{"compound": "monoclinic GaSr₃Ge₃", "space_group": "#12", "method": "r2SCAN meta-GGA", "atomic volume [Å3/atom]": 26.8}
{"compound": "triclinic NH₆FeAs₂O₈", "space_group": "#2", "method": "r2SCAN+U shifted to the HSE06 gap", "589 nm refractive index for polarization 33° off the c-axis": 1.74, "refractive index at 589 nm for light polarized at 53° to a": 1.78, "n(589 nm) at 26° from the b axis": 1.83}
{"compound": "trigonal SrBaH₃Br", "space_group": "#156", "method": "r2SCAN meta-GGA", "atomic volume [Å3/atom]": 20.0}
{"compound": "tetragonal AgAu", "space_group": "#141", "system": "initial structure Fddd", "method": "r2SCAN meta-GGA", "aggregate shear-wave velocity VS [km s⁻¹]": 1.411, "Debye temperature from elastic constants [K]": 183.4}
{"compound": "amorphous Ti50La26Si24 oxide", "method": "r2SCAN+rVV10", "remark": "a learned potential made the glass", "dens. [g/cm^3]": 4.30}
{"compound": "tetragonal CoNiTi₄", "space_group": "#123", "method": "DFT (PBEsol)", "atomic volume [Å3/atom]": 13.9}
{"compound": "orthorhombic In₂La₂BaS₇", "space_group": "#55", "system": "p-type carriers", "method": "HSE06 with spin–orbit coupling", "Seebeck coefficient (1e+18 cm⁻³ doping, 300 K) [uV/K]": 475, "Seebeck coefficient (1e+19 cm⁻³ doping, 300 K) [uV/K]": 282, "Seebeck coefficient (1e+20 cm⁻³ doping, 300 K) [uV/K]": 129, "Seebeck coefficient (1e+21 cm⁻³ doping, 300 K) [uV/K]": 100}
{"compound": "monoclinic Np₂URb₃Se₆", "space_group": "#12", "method": "r2SCAN+rVV10", "U magnetic moment [μ_B]": 2.64, "Np magnetic moment [μ_B]": 3.78}
{"compound": "orthorhombic AlIrY", "space_group": "#62", "method": "r2SCAN meta-GGA", "real permittivity ε′ at 633 nm": -1.8, "Im(ε) at 633 nm": 16}
{"compound": "triclinic Mo₂W", "space_group": "#2", "system": "at a pressure of 15 GPa", "method": "WC", "N(E) within ~0.2 eV of EF [states/eV per atom]": 0.565}
{"compound": "largely disordered CaW/amorphous Al₂O₃ interface, with 2 interfacial O atoms per nm²", "method": "r2SCAN with HSE06 band edges", "remark": "a learned potential made the glass; doubtful", "Schottky barrier Φp [eV]": 5.16}
{"compound": "cubic AlFe₄Nb", "space_group": "#216", "method": "HSE06 hybrid DFT", "calculated energy band gap [eV]": 0.00}
{"compound": "monoclinic VMnBr₄", "space_group": "#10", "method": "r2SCAN+U+rVV10", "net magnetization [μ_B/atom]": 0.00}
{"compound": "monoclinic NpTl₂Li₂S₄", "space_group": "#12", "method": "r2SCAN meta-GGA", "volume magnetization μ0M [T]": 0.17}
{"compound": "rhombohedral Mn₂AgNaBr₆", "space_group": "#146", "method": "r2SCAN+U+rVV10", "calculated Eg (direct) [eV]": 3.31}
{"compound": "HfTiAl", "space_group": "P63/mmc", "method": "r2SCAN meta-GGA", "ε″ (interband, 0.5 eV)": 20, "ε″ (interband, 0.75 eV)": 17, "ε″ (interband, 1 eV)": 27, "ε″ (interband, 1.25 eV)": 28, "ε″ (interband, 1.5 eV)": 28, "ε″ (interband, 2 eV)": 21}
{"compound": "monoclinic ScSbSe₃", "space_group": "#11", "method": "r2SCAN with spin–orbit coupling", "remark": "The undoped crystal's own electrons and holes change the coefficient by 10 μV/K or more up to 10¹⁸ per cm³ at 900 K, and the second set's often at heavier doping and lower temperature too. Those values hang on the gap, and on giving electrons and holes the same relaxation time. r2SCAN usually makes a gap too narrow. HSE06 gives these bands a gap of 1.08 eV", "ratio of electrical conductivity to relaxation time at 600 K without doping [×10¹⁸ per Ω m s]": 0.0033, "ratio of electrical conductivity to relaxation time at 900 K without doping [×10¹⁸ per Ω m s]": 0.064}
{"compound": "rhombohedral PdMgO₃", "space_group": "#161", "system": "absolute temperature 300 K", "method": "r2SCAN meta-GGA", "50% thermal conductivity accumulation frequency [1/cm]": 96, "90% thermal conductivity accumulation frequency [1/cm]": 198}
{"compound": "orthorhombic Be₂Ti₃Si₃", "space_group": "#63", "method": "r2SCAN meta-GGA", "bulk modulus K [GPa]": 149}
{"compound": "orthorhombic Al₂Ga₃Sr₃", "space_group": "#63", "method": "r2SCAN meta-GGA", "atomic volume [Å3/atom]": 25.7}
{"compound": "cubic Mn₅Cd₃O₈", "space_group": "#217", "method": "r2SCAN+U", "shear modulus of elasticity [GPa]": 21, "Young modulus [GPa]": 59}
{"compound": "CuAu-ordered GaAs₀.₅P₀.₅", "system": "O dopant on a P site", "method": "r2SCAN with HSE06 band edges", "remark": "further charges may be stable", "zero-phonon line (ZPL) for hole capture at q = -1 [eV]": 0.98, "lattice relaxation energy for hole capture by the -1 charge state [eV]": 0.69, "⟨ħω⟩ (h⁺ capture, initial q = -1) [meV]": 17, "lower-bound Huang-Rhys factor for capture of a hole by the defect with charge -1": 40.8, "crossing-point barrier for nonradiative multiphonon hole capture by the center in charge state -1 [eV]": 0.03}
{"compound": "hexagonal GaBN₂", "space_group": "#187", "system": "at a pressure of 4 GPa", "method": "HSE06+D3", "atomic volume [Å3/atom]": 11.7}
{"compound": "orthorhombic CdLuCsTe₃", "space_group": "#63", "method": "r2SCAN+rVV10", "principal component of the electric field gradient at the cesium site [×10²¹ V/m²]": 3.83, "asymmetry parameter of the electric field gradient at Cs": 0.18, "absolute value of the nuclear quadrupole coupling constant of cesium [MHz]": 0.318, "max. NQR freq. (Cs) [MHz]": 0.068, "principal component of the electric field gradient at the lutetium site [×10²¹ V/m²]": 9.75, "asymmetry parameter of the electric field gradient at Lu": 0.09}
{"compound": "tetragonal ScY₂MgN", "space_group": "#123", "method": "DFT (PBEsol)", "stiffness matrix element C33 [GPa]": 156.8, "stiffness matrix element C44 [GPa]": 64.64, "ħω_p (directional average) [eV]": 2.784, "ħω_p,ab [eV]": 2.887, "Drude ħω_p (c-axis component) [eV]": 2.566, "ρ × λ (directional average) [10⁻¹⁶ Ω m²]": 19.44}
{"compound": "dolomite (CaMgC₂O₆)", "system": "O self-interstitial, optimal growth conditions for forming the defect", "method": "r2SCAN with HSE06 band edges", "remark": "further charges may be stable", "formation energy (charge +2, Fermi level at VBM) [eV]": 2.32, "formation energy (charge +1, Fermi level at VBM) [eV]": 2.40, "formation energy (charge 0, Fermi level at VBM) [eV]": 3.34, "formation energy (charge -1, Fermi level at VBM) [eV]": 6.40, "formation energy (charge -2, Fermi level at VBM) [eV]": 9.27}
{"compound": "tetragonal ZnCdMg₂S₄", "space_group": "#121", "system": "In dopant on a Cd site, optimal growth conditions for forming the defect", "method": "r2SCAN with HSE06 band edges", "remark": "further charges may be stable", "formation energy (charge +1, Fermi level at VBM) [eV]": -1.98, "formation energy (charge -1, Fermi level at VBM) [eV]": 4.46}
{"compound": "monoclinic Cu₂Na₂TeO₆", "space_group": "#12", "method": "HSE06 hybrid DFT", "calculated energy band gap [eV]": 3.93}
{"compound": "Ag6AuBi", "space_group": "P-6m2", "method": "r2SCAN meta-GGA", "wavelength at the reflectance minimum [nm]": 540, "R_min at the reflectivity dip [%]": 65}
{"compound": "CsBa3Ca12Nb16O48", "space_group": "Fm-3", "method": "r2SCAN meta-GGA", "formation energy from the elements [eV/atom]": -3.03}
{"compound": "orthorhombic Te₂SO₇", "space_group": "#31", "method": "r2SCAN+rVV10", "B [GPa]": 38.0}
{"compound": "monoclinic C₆H₆BrClKNO₃S", "space_group": "#14", "method": "r2SCAN+rVV10", "2p-projected electron count per N site in the occupied bands": 3.8, "occupied N 2p band centre relative to the VBM [eV]": -2.62, "1s-projected electron count per H site in the occupied bands": 0.6, "occupied H 1s band centre relative to the VBM [eV]": -6.11, "3p-projected electron count per S site in the occupied bands": 1.5, "occupied S 3p band centre relative to the VBM [eV]": -6.91}